orthorhombic ordered Sr₀.₇₅Ca₀.₂₅O (Cmmm, orthorhombic) | DFT-PBEsol | formation energy -2.9 eV per atom
trigonal AlV₂As₃ (P3, trigonal) | r2SCAN+rVV10 | formation energy -0.5 eV per atom
Ta2Si3 (C2/m) | DFT-PBEsol | formation energy -0.4 eV per atom
monoclinic Ga₂CuLiSe₂S₂ (C2, monoclinic) | rMS-RPBEl (remark: doubtful: it includes the strain energy of another functional's geometry) | formation energy -0.7 eV per atom
orthorhombic HfPdO₄ (Pnc2, orthorhombic) | DFT (r2SCAN) | formation energy -2.1 eV per atom
trigonal TiSi₃C₄ (P3m1, trigonal) | PET-OMAD-S (machine-learned potential) | formation energy -0.2 eV per atom
tetragonal NbZrP (I4/mmm, tetragonal) | r2SCAN+SOC | formation energy -1.1 eV per atom
hexagonal GaNiNb (P6₃/mmc, hexagonal) | DFT (r2SCAN) | formation energy -0.4 eV per atom
Li2LaBiSe4 (P2/m) | r2SCAN+rVV10 | formation energy -1.4 eV per atom
rhombohedral HgGe₂S₂ (R-3m, rhombohedral) | DFT-PBEsol | formation energy -0.2 eV per atom
triclinic UTl₂Te₂O₈ (P-1, triclinic) | DFT (r2SCAN) | formation energy -1.7 eV per atom
orthorhombic ZnMgGeO₄ (Imma, orthorhombic) | DFT (LDA) (remark: doubtful: it includes the strain energy of another functional's geometry) | formation energy -2.3 eV per atom
orthorhombic In₄Ba₇Ge₉ (Fmm2, orthorhombic) | DFT (r2SCAN) | formation energy -0.6 eV per atom
Hf2PdAl3 (R-3m) | DFT (r2SCAN) | formation energy -0.7 eV per atom
tetragonal IrFeYSi₂ (I-4m2, tetragonal) | DFT-PBEsol | formation energy -1.0 eV per atom
chalcopyrite copper gallium diselenide | HSE06+D3 | formation energy -0.6 eV per atom; vs expt.: formation enthalpy -316.6 kJ/mol
orthorhombic Zn₄Pd₃CuBa₂ (C222, orthorhombic) | DFT (r2SCAN) | formation energy -0.4 eV per atom
Y5Ge0.75In2.25 (P63/mcm), random alloy | DFT (r2SCAN) | formation energy -0.6 eV per atom
monoclinic Ag₂SiTe₃ (Cc, monoclinic) | r2SCAN+rVV10 | formation energy -0.1 eV per atom
monoclinic Ag₂Mn₃Ir (Pm, monoclinic) | optB88-vdW (remark: doubtful: it includes the strain energy of another functional's geometry) | formation energy 0.2 eV per atom
MnNiAl (P4/nmm) | PET-OMat-S (machine-learned potential) | formation energy -0.4 eV per atom
Ca2Pt2Zn (Immm) | DFT (LDA) (remark: doubtful: it includes the strain energy of another functional's geometry) | formation energy -0.9 eV per atom
orthorhombic ZnMg₂P₂ (Ibca, orthorhombic) | DFT (r2SCAN) | formation energy -0.6 eV per atom
hexagonal ordered BaMg₁.₅Cd₀.₅ (P6₃/mmc, hexagonal) | DFT (r2SCAN) | formation energy -0.2 eV per atom